crystal  system  method  remark  result
polar orthorhombic hafnia-structured HfO2 (110) covered by Ba (110)  -  r²SCAN+rVV10 with HSE06 band edges  -  ΦBn 1.48 eV
Pd2Si (10-10) (P-62m) contact on C (110) (Fd-3m), lattice match 2  -  r²SCAN+rVV10 with HSE06 band edges  this method failed a lab check: a barrier's change between two metals on one substrate  ΦBn 4.16 eV; ΦBp 1.14 eV
P4/mmm Ba2Nb5O9(001) on F-43m BeTe(100), fit 2  -  r²SCAN+rVV10 with HSE06 band edges  this method failed a lab check: a barrier's change between two metals on one substrate  ΦBn 0.871 eV; ΦBp 1.51 eV
TaCo2Ga/4H-SiC (0001) interface  -  r²SCAN with HSE06 band edges  this method failed its lab check  ΦBn 1.05 eV; ΦBp 2.09 eV
VB/β-Ga2O3 (001) interface  -  r²SCAN with HSE06 band edges  this method failed its lab check  ΦBn 0.11 eV; ΦBp 4.08 eV
C substituting for Si at the Al(001)/Si(001) interface  1.69×10¹⁴ atoms/cm²  HSE06  an idealized interface; the same calculation in r2SCAN failed its lab check  electron Schottky barrier height 0.86 eV; p-type Schottky barrier height 0.29 eV
Ru (0001) (P63/mmc) contact on InS (010) (Pnnm)  -  r²SCAN+rVV10 with HSE06 band edges  this method failed a lab check: a barrier's change between two metals on one substrate  ΦBn 0.36 eV; ΦBp 1.53 eV
ZrSiSe/monolayer ZrSe3  -  r²SCAN+rVV10 with HSE06 band edges  this method failed a lab check: a barrier's change between two contacts, against spectra  ΦBn 0.402 eV; ΦBp 0.822 eV
Mo(110) on MgO(001) (rock salt structure)  -  r²SCAN+rVV10 with HSE06 band edges  -  ΦBn 2.90 eV
monolayer SnO on TaSe2  -  r²SCAN+rVV10 with HSE06 band edges  this method failed a lab check: a barrier's change between two contacts, against spectra  ΦBn 3.029 eV; ΦBp 0.96 eV
Re2P/4H-SiC (0001) interface  -  r²SCAN with HSE06 band edges  this method failed its lab check  ΦBn 0.03 eV; ΦBp 3.11 eV
NbS2/monolayer MoS2  -  r²SCAN+rVV10 with HSE06 band edges  this method failed a lab check: a barrier's change between two contacts, against spectra  ΦBn 1.72 eV; ΦBp 0.358 eV
ZrSiO4 (100) covered by Os (0001)  -  r²SCAN+rVV10 with HSE06 band edges  -  ΦBn 2.37 eV
Fm-3m NbN(100) on P-421m BaS3(001)  -  r²SCAN+rVV10 with HSE06 band edges  this method failed a lab check: a barrier's change between two metals on one substrate  ΦBn 0.895 eV; ΦBp 1.56 eV
Ni2Si/ZnS (110) interface  -  r²SCAN with HSE06 band edges  this method failed a lab check: a barrier's change between two contacts on one III–V crystal; this method failed a lab check: a barrier's change between two nitrides or other such compounds on Si or Ge  ΦBn 1.27 eV; ΦBp 2.09 eV
Zr3Ge (110) (P42/n) contact on CaZnF4 (001) (I41/a)  -  r²SCAN+rVV10 with HSE06 band edges  this method failed a lab check: a barrier's change between two metals on one substrate  ΦBn 1.24 eV; ΦBp 6.59 eV
Ca (111) (Fm-3m) contact on InSe (0001) (P-6m2)  -  r²SCAN+rVV10 with HSE06 band edges  this method failed a lab check: a barrier's change between two metals on one substrate  ΦBn 0.952 eV; ΦBp 0.149 eV
Ti9Se2 (010) (Pbam) contact on TiP2S6 (110) (Fdd2)  -  r²SCAN+rVV10 with HSE06 band edges  this method failed a lab check: a barrier's change between two metals on one substrate  ΦBn 0.671 eV; ΦBp 1.65 eV
VPd2/BP (001) interface  -  r²SCAN with HSE06 band edges  this method failed its lab check  ΦBn 1.29 eV; ΦBp 0.66 eV
Sn4As3/ZnO (000-1) interface  -  r²SCAN with HSE06 band edges  this method failed its lab check  ΦBn 0.21 eV; ΦBp 2.29 eV
V5Si3 on Si(110), with segregated Te  -  r²SCAN with HSE06 band edges  this method failed its lab check  ΦBn 0.26 eV; ΦBp 0.85 eV
Re3B/SiGe (100) interface  -  r²SCAN with HSE06 band edges  this method failed its lab check  ΦBn 0.67 eV; ΦBp 0.36 eV
ZrRu/BAs (001) interface  -  r²SCAN with HSE06 band edges  this method failed its lab check  ΦBn 0.81 eV; ΦBp 0.95 eV
Y3Ge5/CdSe (000-1) interface  -  r²SCAN with HSE06 band edges  this method failed a lab check: a barrier's change between two contacts on one III–V crystal; this method failed a lab check: a barrier's change between two nitrides or other such compounds on Si or Ge  ΦBn -0.04 eV; ΦBp 1.46 eV